According to r2SCAN, the 193Ir Mössbauer effect in Mg3IrIn3 in P6_3/mmc, no. 194 has an Ir Mössbauer shift δ (w.r.t. Ir metal) of -0.03 mm/s.
According to DD-RSH-CAM, the point defect F_O in Te2SeO7 in Pmn2_1, no. 31 (Wyckoff position 2a (0, 0.1, 0.13)) has a transition level (-1/+1) above Ev of 2.50 eV and a transition level (-1/+1) below Ec of 3.36 eV.
According to r2SCAN+rVV10, a film of antiferroelectric PbZrO3 (001) on orthorhombic BaZnOS (010) has a work of separation of 0.753 J/m2, a shortest nearest-neighbor distance across the interface of 2.73 Å and an interfacial dipole energy of -0.874 eV.
At the r2SCAN level, NaMg2AlSeS3 in Cm (+1% biaxial strain in the (010) plane) shows a cell volume per atom of 24 A^3/atom.
According to r2SCAN, MgCd2ZnSb4 in P2_1, no. 4 (temperature: 600, carriers: electrons, doping: 19) has a longitudinal elastic stiffness given to AMSET of 77 GPa.
At the r2SCAN + SOC level, positive charge carriers (holes) in Cd3SiO5 in P4/nmm, no. 129 shows a Seebeck coefficient at room temperature and a carrier concentration of 1e+18 cm⁻³ of 680 uV/K, a Seebeck coefficient at room temperature and a carrier concentration of 1e+19 cm⁻³ of 483 uV/K, a Seebeck coefficient at room temperature and a carrier concentration of 1e+20 cm⁻³ of 295 uV/K and a Seebeck coefficient at room temperature and a carrier concentration of 1e+21 cm⁻³ of 144 uV/K.
According to r2SCAN, LiScUS4 in Imma, no. 74 has a Li–S nearest-neighbor distance of 2.51 Å, a Sc–S nearest-neighbor distance of 2.60 Å and a U–S nearest-neighbor distance of 2.69 Å.
According to r2SCAN+rVV10, C8H12F6N3P in P-1, no. 2 has a calculated Eg^dir of 5.18 eV.